DFT results

| Compound | Space group | Method | Remark | E_form [eV per atom] |
|---|---|---|---|---|
| Al10Si2O19 | Pm, No. 6 | DFT (r2SCAN) | - | -3.18 |
| MoPd3Zn2 | P4/mmm, No. 123 | hybrid DFT (HSE06) | doubtful: it includes the strain energy of another functional's geometry | -0.44 |
| Ta7Nb8IrC16 | P-1 | DFT (r2SCAN) | - | -0.54 |
| cubic FeGe | - | DFT-PBEsol | - | -0.18 |
| Ni3Al13 | R3c, No. 161 | DFT (r2SCAN) | - | -0.21 |
| Sc2ZrP3 | Pnma, No. 62 | DFT (r2SCAN) | - | -1.66 |
| La3ONTe2 | Pnma, No. 62 | r2SCAN+rVV10 | - | -2.42 |
| Zr6RhTe2 | P-62m | DFT (r2SCAN) | - | -0.74 |
| Ba3Mn2PuO9 | P-3m1, No. 164 | r2SCAN+U | - | -2.77 |
| SrGeF | R-3m, No. 166 | hybrid DFT (HSE06) | - | -2.26 |
| LaPuCl6 | P-6, No. 174 | r2SCAN+rVV10 | - | -2.69 |
| Zr2Ag | I4/mmm, No. 139 | OFR2 | - | -0.12 |
| Ir2Si | P-62m | DFT (r2SCAN) | - | -0.35 |
| Ta3Ni | Pm-3n, No. 223 | hybrid DFT (HSE06) | - | -0.04 |
| SnAsSe2 | P2_1/m, No. 11 | SevenNet-l3i5 (machine-learned potential) | - | -0.20 |
| Ti4CuGa | I422, No. 97 | TPSS | doubtful: it includes the strain energy of another functional's geometry | -0.16 |